crystal; symmetry; case; method; remark; calculated electronic band gap [eV]; experiment
trigonal MnYNaBr6; P-31c, #163; -; HSE06; -; 4.77; -
triclinic Rb2GeBr3Cl2I; P1, #1; -; optB88-vdW; -; 0.41; -
SrHo2CuO5; Pnma; -; r2SCAN; 4f levels left out; 1.64; -
orthorhombic Sc2Se3; Fddd, #70; -; HSE12s; -; 1.57; band gap 2.13 eV
triclinic Nb4MgO10; P1, #1; -; GW (G0W0 from r2SCAN); -; 1.19; -
monoclinic In3Ag8; C2/m, #12; -; r2SCAN; -; 0.00; -
rhombohedral Sc2SbS; R-3m, #166; at the lattice parameters of Sc2BiS; MGGAC; -; 0.00; -
cubic NiCa2H6; Fm-3m, #225; -; HSE06; -; 1.21; -
orthorhombic SnPdTe; Pbca, #61; -; r2SCAN; -; 0.00; -
orthorhombic AlNi2; Pnma, #62; -; r2SCAN; -; 0.00; -
trigonal SnGe4C; P3m1, #156; -; HSEsol; -; 0.00; -
hexagonal Ni2MgTe3; P6322, #182; +1.6% (0001) biaxial strain; HISS; -; 0.00; -